Calculated properties

- GdTlSe₄ [P4/nbm]: r2SCAN+rVV10 electron effective mass in the ab plane 0.28 m_e, me*[001] 0.96 m_e
- Sc2Mg2Au3 [R-3m]: r2SCAN CIELAB lightness L* 80, CIE a* 6, CIELAB b* (+ yellow, − blue) 2, C*ab 6